Calculated properties

We ran r2SCAN+rVV10 on Tl2Ce2NpS6 (C2/m) and found that its magnetisation is 0.18 T.